Calculated properties

1. P4S10 (P-1): r2SCAN+rVV10 shear modulus 5.8 GPa, Young's modulus 14.7 GPa, Poisson ratio 0.26, density 2.11 g/cm³, hydrostatic bulk modulus 10.2 GPa, universal anisotropy index 1.3; vs experimental value: density 2.09 g/cm³ (290 K)
2. CdN2Si (Pna2_1): r2SCAN meta-GGA mean on site force constant (Cd) 141 N/m, mean on site force constant (Si) 523 N/m, mean on site force constant (N) 347 N/m
3. Ba2V2O5 (P4/mmm): r2SCAN-L volume 14 Å³/atom
4. S3Sb2 (C2/m), Te-for-Sb substitution (Te_Sb), site 4i at 0.01 0 0.29: r2SCAN+rVV10 with HSE06 band edges emission width at 300 K (hole capture at charge -3) 0.31 eV
5. Ag3PSe4(110) slab (Pmn2_1): r2SCAN meta-GGA surface energy 0.2 J/m2
6. R-3m Bi2Se3(0001)/R-3m BaGeF6(11-20): r2SCAN+rVV10 work of separation 0.20 J/m², shortest distance across 2.91 Å, interface dipole 0.01 eV
7. Ba2V2O7 (P-1), electrons: r2SCAN with spin–orbit coupling (remark: The electrons are so heavy that they may hop rather than move in bands, which the calculation assumes) Seebeck coefficient at 900 K (doping 1e+18 per cm³) -836 μV/K, Seebeck coefficient at 900 K (doping 1e+19 per cm³) -638 μV/K, Seebeck coefficient at 900 K (doping 1e+20 per cm³) -440 μV/K, Seebeck coefficient at 900 K (doping 1e+21 per cm³) -245 μV/K
8. CrGa2NiO6 (C2/c): r2SCAN+U rms displacement at 298 K (Ni, a) 0.071 Å, rms displacement at 298 K (Ni, b) 0.062 Å, rms displacement at 298 K (Ni, c) 0.061 Å, rms displacement at 298 K (Ga, a) 0.065 Å, rms displacement at 298 K (Ga, b) 0.067 Å, rms displacement at 298 K (Ga, c) 0.063 Å
9. CoPt2 (Immm), spins up-up-down-down: r2SCAN meta-GGA density of states within about 0.4 eV of the Fermi level 0.934 states/eV per atom, largest spin moment on one atom 2.138 μB, energy relative to the parallel start 132.7 meV per Co atom
10. C12H13O9Rb (P-1): r2SCAN+rVV10 energy of formation -0.7 eV/atom
11. CCrGaTa (P6_3mc): r2SCAN meta-GGA plasma frequency 2.65 eV, rms Fermi velocity 3.37 ×10⁵ m/s, resistivity times mean free path 25.9 ×10⁻¹⁶ Ω m², lowest plasma frequency 0.97 eV, highest plasma frequency 3.18 eV, resistivity times mean free path along best axis 18.6 ×10⁻¹⁶ Ω m²
12. AlIr2O6 (P321): r2SCAN meta-GGA elastic constant (C11) 455 GPa, elastic constant (C12) 193 GPa, elastic constant (C13) 207 GPa, elastic constant (C33) 293 GPa, elastic constant (C44) 181 GPa, elastic constant (C14) 0.0 GPa
13. scheelite LuNbO4 (I41/a), Ti on Nb's site: HSE06 hybrid DFT transition level above valence band (+1/-1) 1.16 eV, transition level below conduction band (+1/-1) 4.19 eV
14. Na2CeCo3F12 (R-3m): r2SCAN+U other spins edge below the valence band top 0.08 eV, other spins edge above the conduction band bottom 0.00 eV
15. Pd2Sc3Zn(110) slab (P4/mmm), 7.0 Å film: DFT-LDA work function 3.3 eV
16. NH4HCO2 (Pc): r2SCAN+rVV10 electron density of states mass 2.1 m_e, effective density of conduction states at 300 K 7.6e+19 per cm³, distance to the next conduction band 0.27 eV, hole mass 3.0 m_e, hole density of states mass 3.7 m_e, effective density of valence states at 300 K 1.8e+20 per cm³
17. LuNaO6Sb2 (R3), on the lattice of NaLuBi2O6: r2SCAN meta-GGA lowest optical phonon at the zone centre (negative if imaginary) 98.51 cm⁻¹, mean electronic relative permittivity 4.468, long-wavelength refractive index (mean over directions) 2.114, birefringence (extraordinary less ordinary index) 0.001
18. amorphous In35Zn25Ge21Sn19 oxide: r2SCAN+rVV10 (remark: a learned potential made the glass) density 6.06 g/cm³
19. AlCu6Sc (Pm-3): r2SCAN meta-GGA unscreened plasma energy of free electrons 4.20 eV, lowest plasmon 13.44 eV, sunlight absorbed by an opaque piece 43 %, daylight through a 10 nm film 18 %, mean interband ε2 from 800 to 2500 nm 23
20. In3Ga5Sb8 (P3m1): DFT (PBEsol) lowest optical phonon at the zone centre (negative if imaginary) 19.51 cm⁻¹, mean lattice thermal conductivity at 300 K 7.716 W/(m K), lattice thermal conductivity across the c axis at 300 K 8.627 W/(m K), lattice thermal conductivity along the c axis at 300 K 5.895 W/(m K), mean lattice thermal conductivity at 300 K with a single isotope of each element 7.798 W/(m K)
21. B4Co4N3Y3 (I4/mmm): r2SCAN meta-GGA (remark: metallic, and in good metals electrons carry most of the heat) bulk over shear modulus 1.87, longitudinal sound speed 7.56 km/s, transverse sound speed 4.22 km/s, mean sound speed 4.70 km/s, Debye temperature 633 K, minimum lattice thermal conductivity 1.8 W/(m K)
22. YBi2O4F (P4/mmm), holes: r2SCAN with spin–orbit coupling Seebeck coefficient at 600 K (doping 1e+18 per cm³) 751 μV/K, Seebeck coefficient at 600 K (doping 1e+19 per cm³) 552 μV/K, Seebeck coefficient at 600 K (doping 1e+20 per cm³) 355 μV/K, Seebeck coefficient at 600 K (doping 1e+21 per cm³) 163 μV/K
23. H6Na2Pt (Fm-3m), Mg-for-Na substitution (Mg_Na): r2SCAN with HSE06 band edges transition level above valence band (+1/0) 4.47 eV, transition level below conduction band (+1/0) 0.13 eV
24. FeH6Th (R-3m): r2SCAN with spin–orbit coupling valence spin splitting 0.00 meV, valence spin splitting coefficient α 0.00 eV Å, conduction spin splitting 0.00 meV, conduction spin splitting coefficient α 0.00 eV Å
25. Pt3Si4TiY2 (P-4m2): r2SCAN meta-GGA states at the Fermi level 0.32 per eV per atom
26. AlCaSi (P6_3/mmc): r2SCAN meta-GGA mean interband ε2 from 800 to 2500 nm 16
27. BiCuK2(110) slab (Cmcm): r2SCAN+rVV10 surface energy 0.4 J/m2
28. Ba2NPZn (P2_1/m): r2SCAN+rVV10 mean Bader charge (Ba) 1.34 e, mean Bader charge (Zn) 0.50 e, mean Bader charge (P) -1.47 e, mean Bader charge (N) -1.70 e
29. Sr2Ag4SnGe3 (P-4m2): r2SCAN meta-GGA states at the Fermi level per eV per atom of its element (Sr 4d) 0.33, states at the Fermi level per eV per atom of its element (Ag 4d) 0.092, states at the Fermi level per eV per atom of its element (Sn 5s) 0.071, states at the Fermi level per eV per atom of its element (Sn 5p) 0.42, states at the Fermi level per eV per atom of its element (Ge 4s) 0.045, states at the Fermi level per eV per atom of its element (Ge 4p) 0.62
30. GeO6SiSn (P312): HSE06 hybrid DFT calculated smallest direct gap 4.369 eV
31. HfLi2SSe2 (Immm): r2SCAN meta-GGA electron mass (along b) 0.30 m_e, electron mass (along a) 0.35 m_e, electron mass (along c) 2.2 m_e
32. WS2/GaS vdW heterojunction: r2SCAN+rVV10 binding energy 15.15 meV/Å², spacing 3.47 Å, interface dipole 0.037 eV